Task: estimate the DFT (r2SCAN) result for the potassium iridium thallium hydride KIrTlH$_{7}$ (space group Cm, no. 8).
Answer: cell volume V 290.2 Å³, number of formula units Z 2 and volume per atom 14.51 Å³

Task: estimate the MACE-MPA-0 (machine-learned potential) result for CoPd$_{4}$Ni$_{2}$Fe intermetallic (space group P4mm, no. 99).
Answer: cell volume (Z = 1) 107.9 Å³

Q: What does DFT (r2SCAN) give for RbBF4 (space group P42/nmc)?
A: The volume of the unit cell (Z = 2) is 188.5 Å³.

Q: What does hybrid DFT (HSE06) give for V$_{2}$MoRh intermetallic (space group Fm$\bar{3}$m, no. 225)?
A: The volume of the conventional unit cell is 217.9 Å³ and the number of formula units Z is 4.

Task: estimate the DFT (r2SCAN) result for the magnesium hafnium gallium carbide MgHf$_{4}$GaC$_{2}$ (space group P$\bar{6}$m2, no. 187).
Answer: conventional cell volume (Z = 1) 137.8 Å³ and volume per atom 17.22 Å³

Task: estimate the MACE-MPA-0 (machine-learned potential) result for Ru3Ir (space group P3m1).
Answer: volume of the unit cell (Z = 3) 167.8 Å³

Q: What does DFT (r2SCAN) give for Al$_{32}$AsN$_{31}$ (space group P$\bar{4}$3m, no. 215)?
A: The conventional cell volume is 686.1 Å³ and the number of atoms in the cell is 64.

Q: What does DFT (r2SCAN) give for MnP-type NiSi (space group Pnma)?
A: The unit cell volume (8 atoms) is 95.12 Å³.

Q: What does DFT (LDA) give for zircon-type HfSiO$_{4}$?
A: The cell volume V (24 atoms) is 251.5 Å³.

Q: What does MACE-MPA-0 (machine-learned potential) give for the gallium indium oxide GaInO$_{3}$ (space group R$\bar{3}$, no. 148)?
A: The unit cell volume (hexagonal axes) is 346.2 Å³, the number of formula units Z is 6 and the volume per atom is 11.54 Å³.

Task: estimate the revPBE result for SnHfN$_{2}$F$_{2}$ (space group P$\bar{4}$m2, no. 115).
Answer: unit-cell volume (Z = 1) 75.42 Å³

Q: What does vdW-DF-cx give for the calcium yttrium telluride CaY$_{2}$Te$_{4}$ (space group P2/m, no. 10)?
A: The conventional cell volume (7 atoms) is 234.1 Å³.